Crystal  Space group  System  Functional  Remark  Result
Na2InGaTe4  I-42m  -  HSE06  -  lowest zone-center optical phonon frequency (negative if imaginary) 40.72 cm⁻¹
ZrCo$_4$Ge$_6$  #121  -  PBEsol  -  lowest zone-center optical phonon frequency (negative if imaginary) 86.18 cm⁻¹
Mg5SSe4  R3m  -  PBEsol  -  lowest zone-center optical phonon frequency (negative if imaginary) 34.75 cm⁻¹; ⟨ε$_∞$⟩ 4.649; direction-averaged n(0) 2.156; birefringence Δn (n$_e$ − n$_o$) -0.004
Ca$_2$AgCuS$_4$  #12  -  PBEsol  -  lowest zone-center optical phonon frequency (negative if imaginary) 41.01 cm⁻¹
RbNaLi$_2$Te$_2$  #99  -  PBEsol  -  lowest zone-center optical phonon frequency (negative if imaginary) 59.94 cm⁻¹; isotropic average of the lattice thermal conductivity tensor at room temperature 1.016 W/mK; lattice thermal conductivity perpendicular to the c axis at room temperature 1.256 W/mK; direction-averaged lattice contribution to the thermal conductivity at room temperature with every element isotopically pure 1.024 W/mK; ⟨ε$_∞$⟩ 4.761; direction-averaged n(0) 2.182
Ti3VCN  Imm2  -  PBEsol  -  lowest zone-center optical phonon frequency (negative if imaginary) 209.4 cm⁻¹
BaPt$_2$Zn$_2$  #139  -  HISS  -  lowest zone-center optical phonon frequency (negative if imaginary) 63.96 cm⁻¹
ScIn$_2$AlN$_4$  #38  under an applied pressure of 4 GPa  PBEsol  -  lowest zone-center optical phonon frequency (negative if imaginary) 82.32 cm⁻¹; isotropic average of the lattice thermal conductivity tensor at room temperature 52.41 W/mK; direction-averaged lattice contribution to the thermal conductivity at room temperature with every element isotopically pure 52.74 W/mK
AgCu  #51  -  PBEsol  -  lowest zone-center optical phonon frequency (negative if imaginary) 76.05 cm⁻¹; dimensionless electron–phonon coupling λ$_{el}$-ph 0.195; electron mean free path at room temperature 28.95 nm
Au$_5$ZnAl$_2$  #65  -  SevenNet-l3i5 (machine-learned potential)  doubtful: it relaxed to a cell whose proportions differ from the given one's by over 8%  lowest zone-center optical phonon frequency (negative if imaginary) -35.12 cm⁻¹
HfRhSi2  Pmn21  -  PBEsol  -  lowest zone-center optical phonon frequency (negative if imaginary) 89.57 cm⁻¹; dimensionless electron–phonon coupling λ$_{el}$-ph 0.767; electron mean free path at room temperature 2.958 nm
BiHBr$_2$  #194  constrained to the YHBr$_2$ lattice  r2SCAN+D3(BJ)  -  lowest zone-center optical phonon frequency (negative if imaginary) -61.25 cm⁻¹
Cs2NaAlCl6  Fm-3m  -  r2SCAN+D3(BJ)  -  lowest zone-center optical phonon frequency (negative if imaginary) 58.54 cm⁻¹; ⟨ε$_∞$⟩ 2.767; direction-averaged n(0) 1.663; birefringence Δn (n$_e$ − n$_o$) 0.000
CsNaMgSe$_2$  #119  -  PET-OMAD-S (machine-learned potential)  -  lowest zone-center optical phonon frequency (negative if imaginary) 41.85 cm⁻¹
Fe$_3$Ni  #194  -  SevenNet-l3i5 (machine-learned potential)  not the ground state  lowest zone-center optical phonon frequency (negative if imaginary) 84.77 cm⁻¹
In$_6$AlP$_4$As$_3$  #160  -  PET-OMat-S (machine-learned potential)  -  lowest zone-center optical phonon frequency (negative if imaginary) 27.68 cm⁻¹
OsCu$_5$  #65  -  MACE-MPA-0 (machine-learned potential)  -  lowest zone-center optical phonon frequency (negative if imaginary) 120.2 cm⁻¹
PtNb2S4Se2  C2/m  -  rVV10  -  lowest zone-center optical phonon frequency (negative if imaginary) 61.38 cm⁻¹
Zr$_8$Pt$_2$AgAu  #139  -2.4% biaxial strain in (100), no Poisson relaxation  MACE-MPA-0 (machine-learned potential)  -  lowest zone-center optical phonon frequency (negative if imaginary) 55.44 cm⁻¹
Zr$_5$V  #12  -  r2SCAN  -  lowest zone-center optical phonon frequency (negative if imaginary) -80.90 cm⁻¹
GaCl  Cmcm  -  r2SCAN+D3(BJ)  doubtful: it relaxed to a cell whose proportions differ from the given one's by over 8%  lowest zone-center optical phonon frequency (negative if imaginary) 60.14 cm⁻¹
AlGe$_2$Sb  #122  (001) biaxial strain, ε = -0.8%  r2SCAN  -  lowest zone-center optical phonon frequency (negative if imaginary) 66.74 cm⁻¹
Cu$_3$Sn  #194  +2% biaxial strain in (0001), no Poisson relaxation  PBEsol  -  lowest zone-center optical phonon frequency (negative if imaginary) 78.50 cm⁻¹
NaO$_3$ (sodium ozonide)  #4  -0.5% strain applied along the [001] axis  r2SCAN  -  lowest zone-center optical phonon frequency (negative if imaginary) 78.76 cm⁻¹
BaScSb  P4/nmm  -  PBEsol  -  lowest zone-center optical phonon frequency (negative if imaginary) 55.21 cm⁻¹
Ag$_3$NbS$_2$Te$_2$  #5  -  PET-OMat-S (machine-learned potential)  -  lowest zone-center optical phonon frequency (negative if imaginary) 26.98 cm⁻¹
PdNi$_4$AlP  #123  -  PBEsol  -  lowest zone-center optical phonon frequency (negative if imaginary) 136.0 cm⁻¹; ρ$_{ph}$(300 K) in the ab plane 14.84 μΩ·cm; c-axis electron-phonon resistivity at room temperature 8.690 μΩ·cm; dimensionless electron–phonon coupling λ$_{el}$-ph 0.100; electron mean free path at room temperature 24.95 nm
InAl2As2Bi  Pm  -  LDA  -  lowest zone-center optical phonon frequency (negative if imaginary) 16.51 cm⁻¹
Ba$_2$SiSSe$_3$  #11  -  SevenNet-l3i5+D3(BJ) (machine-learned potential)  -  lowest zone-center optical phonon frequency (negative if imaginary) 37.05 cm⁻¹
YAgSe2  P-3m1  -  PBEsol  -  lowest zone-center optical phonon frequency (negative if imaginary) 51.81 cm⁻¹
SrMg$_2$H$_6$  #162  (11$\bar{2}$0) biaxial strain, ε = -2.25%  PET-MAD-S 1.6 (machine-learned potential)  -  lowest zone-center optical phonon frequency (negative if imaginary) 19.27 cm⁻¹
orthorhombic copper germanide  -  (001) biaxial strain, ε = -0.75%  PET-OMat-S (machine-learned potential)  -  lowest zone-center optical phonon frequency (negative if imaginary) 97.14 cm⁻¹